Calculated properties

| compound | symmetry | method | volume of the unit cell [Å³] | number of atoms in the cell |
|---|---|---|---|---|
| ordered Cd0.4Zn0.6S | Cm | Stillinger-Weber (force field) | 433.6 | 20 |